Ba4AuGa (space group P4/mmm), Y substituting for Ba (next to 5 Ba and 4 Ga), 1 in 16; HSE; substitution energy E_sub 0.1 eV
ordered Mg₀.₇₅Zn₀.₂₅O (space group Imm2, No. 44), Ga_Zn defect, 1 of 4 replaced; LDA (remark: doubtful: it includes the strain energy of another functional's geometry); substitution energy E_sub 0.6 eV
ordered Mg₀.₅Zn₀.₅Se (space group P3m1, No. 156), Sb_Se defect (next to 1 Mg and 3 Zn), 1 of 18 replaced; PET-OMat-S+D3(BJ) (machine-learned potential); substitution energy E_sub 2.3 eV
niobium rhodium arsenide (NbRhAs₂) (space group Pnma, No. 62), Co_Rh defect, 1 of 8 replaced; MACE-MPA-0 (machine-learned potential); substitution energy E_sub 0.5 eV
4H-silicon carbide, Nb_Si defect (site 1 of 2), 1 of 16 replaced; GGA-PBEsol; substitution energy E_sub 3.4 eV
RaPdO2 (space group Cmcm), Se substituting for O, 1 in 16; r²SCAN+D3(BJ) (remark: doubtful: it includes the strain energy of another functional's geometry); substitution energy E_sub 1.8 eV
magnesium aluminate spinel, Pt_Mg defect, 1 of 8 replaced; HSE (remark: doubtful: it includes the strain energy of another functional's geometry); substitution energy E_sub 8.6 eV
In2PAs (space group Cm), Si substituting for In (site 1 of 8), 1 in 16; r²SCAN (remark: doubtful); substitution energy E_sub 1.4 eV
Mg9Si5 (space group P63/m), Cu substituting for Mg (11-fold site), 1 in 18; PET-MAD-S 1.6 (machine-learned potential); substitution energy E_sub 0.9 eV
Fe5Ge3 (space group C2/c), Mo substituting for Fe (site 1 of 3), 1 in 20; GGA-PBEsol; substitution energy E_sub 0.8 eV
Sr8Sb5Te (space group I-4), Bi substituting for Sb (site 1 of 2), 1 in 10; PET-OMAD-S (machine-learned potential); substitution energy E_sub 0.3 eV
scandium gallium aluminum nitride (ScGa₃Al₃N₇) (space group Cm, No. 8), C_N defect (site 3 of 7), 1 of 21 replaced; HSE; substitution energy E_sub 4.5 eV
monoclinic LaTaO4 (space group P21/c), Sc substituting for Ta, 1 in 4; GGA-PBEsol; substitution energy E_sub 4.0 eV
ordered Ge₀.₆Si₀.₄ (space group C2/c, No. 15), In_Ge defect (site 1 of 3), 1 of 18 replaced; r²SCAN; substitution energy E_sub 1.0 eV
ScRu₂RhGa₄ intermetallic (space group R3̄m, No. 166), Ge_Ga defect (next to 6 Ga, 3 Rh, 4 Ru and 1 Sc), 1 of 16 replaced; r²SCAN; substitution energy E_sub 0.5 eV
tantalum tungsten silicide (TaWSi₄) (space group C2/m, No. 12), Sb_Si defect (next to 5 Si, 4 Ta and 1 W), 1 of 24 replaced; PET-OMAD-S (machine-learned potential); substitution energy E_sub 1.8 eV